DFT results

We ran r2SCAN on TaNb14Sn (P4/mmm) and found that its spectral reflectance R(λ) at 450 nm is 53 %, its spectral reflectance R(λ) at 550 nm is 54 %, its spectral reflectance R(λ) at 633 nm is 64 % and its spectral reflectance R(λ) at 650 nm is 65 %. When DyCr2Si2 (I4/mmm) is calculated with r2SCAN, the spectral reflectance R(λ) at 450 nm is 41 %, the spectral reflectance R(λ) at 550 nm is 51 %, the spectral reflectance R(λ) at 633 nm is 54 % and the spectral reflectance R(λ) at 650 nm is 52 %. When Mg7Bi (P-6m2) is calculated with r2SCAN, the spectral reflectance R(λ) at 450 nm is 83 %, the spectral reflectance R(λ) at 550 nm is 84 %, the spectral reflectance R(λ) at 633 nm is 81 % and the spectral reflectance R(λ) at 650 nm is 81 %. When ScNiZnAl (F-43m) is calculated with r2SCAN, the spectral reflectance R(λ) at 450 nm is 39 %, the spectral reflectance R(λ) at 550 nm is 42 %, the spectral reflectance R(λ) at 633 nm is 52 % and the spectral reflectance R(λ) at 650 nm is 54 %. When Rb3Be2F8 (R-3m) is calculated with r2SCAN, the spectral reflectance R(λ) at 450 nm is 2 %, the spectral reflectance R(λ) at 550 nm is 4 %, the spectral reflectance R(λ) at 633 nm is 4 % and the spectral reflectance R(λ) at 650 nm is 3 %. When YHfCu4 (P4/mmm) is calculated with r2SCAN, the spectral reflectance R(λ) at 450 nm is 47 %, the spectral reflectance R(λ) at 550 nm is 50 %, the spectral reflectance R(λ) at 633 nm is 53 % and the spectral reflectance R(λ) at 650 nm is 52 %. When Ca2MgAu2 (P4/mbm) is calculated with r2SCAN, the spectral reflectance R(λ) at 450 nm is 68 %, the spectral reflectance R(λ) at 550 nm is 76 %, the spectral reflectance R(λ) at 633 nm is 76 % and the spectral reflectance R(λ) at 650 nm is 75 %. When BaPdAgAu (R3m) is calculated with r2SCAN, the spectral reflectance R(λ) at 450 nm is 42 %, the spectral reflectance R(λ) at 550 nm is 43 %, the spectral reflectance R(λ) at 633 nm is 46 % and the spectral reflectance R(λ) at 650 nm is 47 %. When HfTa2Se6 (C2/m) is calculated with r2SCAN+rVV10, the spectral reflectance R(λ) at 450 nm is 23 %, the spectral reflectance R(λ) at 550 nm is 40 %, the spectral reflectance R(λ) at 633 nm is 45 % and the spectral reflectance R(λ) at 650 nm is 46 %. We ran r2SCAN on La3Pd3Zn (Cmcm) and found that its spectral reflectance R(λ) at 450 nm is 40 %, its spectral reflectance R(λ) at 550 nm is 54 %, its spectral reflectance R(λ) at 633 nm is 60 % and its spectral reflectance R(λ) at 650 nm is 61 %. When ZrAl5 (Cmmm) is calculated with r2SCAN, the spectral reflectance R(λ) at 450 nm is 64 %, the spectral reflectance R(λ) at 550 nm is 62 %, the spectral reflectance R(λ) at 633 nm is 61 % and the spectral reflectance R(λ) at 650 nm is 62 %. We ran r2SCAN+rVV10 on Y4ZnTe3 (Cmmm) and found that its spectral reflectance R(λ) at 450 nm is 27 %, its spectral reflectance R(λ) at 550 nm is 28 %, its spectral reflectance R(λ) at 633 nm is 34 % and its spectral reflectance R(λ) at 650 nm is 35 %.